Simulation summary

crystal, space group, system, theory, result
K3Li2GaF9, "P-3m1, No. 164", -, r²SCAN, net moment 0.1 μB/atom
FeCoAs, "F-43m, No. 216", -, r²SCAN, net moment 1.3 μB/atom
MgPd4Ag4, I4/mmm, -, r²SCAN, unscreened plasma energy of free electrons 6.37 eV; least unscreened plasma energy over polarisations 6.29 eV; plasmonic quality −ε1/ε2 at 633 nm 0.46; sunlight absorbed by an opaque piece 34 %; daylight through a 10 nm film 33 %; width of hyperbolic range 0.00 eV
Sr2FeAlO6, "P4/mmm, No. 123", -, r²SCAN+U, net moment 0.4 μB/atom
Sr3Si2P4, C2/c, electrons, HSE06 + spin-orbit coupling, Seebeck coefficient at 900 K (doping 1e+18 per cm³) -610 μV/K; Seebeck coefficient at 900 K (doping 1e+19 per cm³) -414 μV/K; Seebeck coefficient at 900 K (doping 1e+20 per cm³) -231 μV/K; Seebeck coefficient at 900 K (doping 1e+21 per cm³) -87 μV/K
TlGdTe2, "R-3m, No. 166", "(0001) face, half a layer of Tl termination above Te, from the bulk band edges", r²SCAN+rVV10, surface ionization energy 3.5 eV
Li3Ta2NbIr3Ga3, P3m1, -, r²SCAN+rVV10, volume 14 Å³/atom
Rb3Li2GaMo4O16, "I-42d, No. 122", -, r²SCAN, "rms displacement at 298 K (Rb, c) 0.182 Å; rms displacement at 298 K (Rb, perpendicular to c) 0.171 Å; rms displacement at 298 K (Li, c) 0.155 Å; rms displacement at 298 K (Li, perpendicular to c) 0.146 Å; rms displacement at 298 K (Ga, c) 0.116 Å; rms displacement at 298 K (Ga, perpendicular to c) 0.140 Å"